Computed values

Task: estimate the CHGNet 0.3.0 (machine-learned potential) result for AuCo2Fe2Ti [Imm2].
Answer: min. optical phonon freq. at Γ (imag. as negative) -81.63 cm⁻¹

Q: What does MACE-MPA-0 (machine-learned potential) give for Ag3Hg2 [C2/m]?
A: The min. optical phonon freq. at Γ (imag. as negative) is 54.70 cm⁻¹.